- triclinic EuGa2H8 (P-1): r2SCAN unit cell volume (Z = 1) 124.2 Å³
- rhombohedral CaPt3SrZn (R3m): HSE12s conventional cell volume (hexagonal axes, 18 atoms) 346.7 Å³
- triclinic Mo2O7Sr (P-1): r2SCAN unit cell volume 576.8 Å³, number of atoms in the cell 40
- rhombohedral GaMo3O6 (R-3): r2SCAN cell volume V (hexagonal axes, Z = 6) 739.8 Å³
- cubic AuLiMgPd (F-43m): optB86b-vdW volume of the unit cell (16 atoms) 254.7 Å³
- trigonal Cd3S2Se2Zn (P3m1): r2SCAN conventional cell volume 204.5 Å³, number of formula units Z 1
- rhombohedral Al7Fe3N10 (R3m): r2SCAN unit cell volume (hexagonal axes, 60 atoms) 636.0 Å³, volume per atom 10.60 Å³
- HfRe (Pm-3m): vdW-DF3-opt2 unit cell volume 34.59 Å³, number of formula units Z 1, volume per atom 17.29 Å³